Computed values

compound & symmetry & theory & result \\
\hline
CsYMnTe$_{3}$ & Cmcm & r2SCAN+rVV10 & shortest Mn–Te bond length 2.69 Å; shortest Y–Te bond length 3.09 Å; shortest Cs–Te bond length 3.81 Å \\
Sr$_{2}$RhIr$_{3}$Sn$_{4}$ & P$\bar{4}$m2 & r2SCAN & shortest Ir–Sn bond length 2.64 Å; shortest Rh–Sn bond length 2.64 Å; shortest Sr–Sn bond length 3.45 Å \\